1. zinc blende beryllium telluride: DFT (r2SCAN) conventional cell volume 181.1 Å³, number of formula units Z 4
2. NiCrP in Pnma, No. 62: DFT (r2SCAN) (remark: not the ground state; doubtful) volume of the conventional unit cell 142.1 Å³, number of formula units Z 4
3. thortveitite-type indium germanate in C2/m, No. 12: PET-OMAD-S (machine-learned potential) cell volume (22 atoms) 286.4 Å³
4. Pt3Pd5SiAs15 in R3, No. 146: DFT (r2SCAN) conventional cell volume (hexagonal axes) 1302 Å³, number of formula units Z 3
5. InAgAu2Cu in P3m1, No. 156: hybrid DFT (HSE06) volume of the conventional unit cell 95.27 Å³, number of atoms in the cell 5
6. KPrTe2 in R-3m: DFT (PBEsol) conventional cell volume (hexagonal axes, Z = 3) 435.9 Å³
7. IrFeMg2O6 in R3, No. 146: DFT (r2SCAN) unit cell volume (hexagonal axes, 30 atoms) 306.9 Å³
8. BAsO3 in Cc, No. 9: DFT (r2SCAN) conventional cell volume 284.6 Å³, number of atoms in the cell 20